Q: What does PET-OMat-S (machine-learned potential) give for Cd3GaN (Pm-3m)?
A: The wavenumber of the lowest-lying optical phonon at the Brillouin zone centre (negative if imaginary) is -27.07 cm⁻¹.

Q: What does r2SCAN with independent particles and HSE06's gap, at long wavelengths give for K2Al2Sb2O7 (P-3m1)?
A: The long-wavelength birefringence in the independent-particle approximation is 0.060 and the long-wavelength refractive index (IPA) is 1.76.

In the lab, WO3 (P21/c) shows a smallest direct gap of 3.5 eV (direct optical gap, photoelectrochemical) and a band gap of 2.76 eV.
Task: estimate the HSE06 result for WO3 (Cmcm).
Answer: calculated smallest direct band-gap energy E_g,dir 2.83 eV and calculated SOC-corrected band gap 2.62 eV

Q: What does r2SCAN give for Y7Fe16Co6 (Fm-3m)?
A: The highest magnetic moment on any atom is 2.78 Bohr magnetons, the net magnetization is 1.18 T, the abs(P(E_F)) is 52 % and the energy of the lowest non-ferromagnetic order relative to the ferromagnetic state is 198.4 meV per magnetic atom.